{"compound": "TiTaMo", "space_group": "I4mm", "method": "DFT-r2SCAN", "unit-cell volume (Z = 2) [Å³]": 100.3, "volume per atom [Å³]": 16.72}
{"compound": "V₂NSb", "space_group": "P6₃/mmc", "method": "optB88-vdW", "unit cell volume (8 atoms) [Å³]": 111.9, "volume per atom [Å³]": 13.99}
{"compound": "Cs₂OsO₄", "space_group": "I4̄2m", "method": "DFT-HSE06", "cell volume [Å³]": 414.2, "number of formula units Z": 2}
{"compound": "MgZn3Te4", "space_group": "P-4m2", "method": "MS-B86bl", "volume of the unit cell [Å³]": 243.1, "number of formula units Z": 1, "volume per atom [Å³]": 30.39}